Task: estimate the HSE06 result for orthorhombic Ge3O20Sn7 (Cmmm, orthorhombic).
Answer: cell volume 669.0 Å³ and number of formula units Z 2

Task: estimate the HSE06 result for rhombohedral N2Ti3 (R-3c, rhombohedral).
Answer: unit cell volume (hexagonal axes) 328.1 Å³, number of formula units Z 6 and volume per atom 10.94 Å³